Computed values

Within DFT-PBEsol, trigonal CdZn5Se2Te4 (P3m1) is found to have a unit cell volume (12 atoms) of 322.5 Å³. tetragonal Na3GaI4 (I4/mmm) was studied in DFT-PBEsol, where its unit cell volume equals 528.1 Å³ and its number of formula units Z equals 2. monoclinic Sr2CaB2O6 (C2/m) was studied in DFT-r2SCAN, where its unit cell volume (Z = 2) equals 276.0 Å³. tetragonal Nb8NiPt3 (I4mm) was studied in vdW-DF3-opt2, where its unit cell volume equals 400.0 Å³, its number of atoms in the cell equals 24 and its volume per atom equals 16.67 Å³.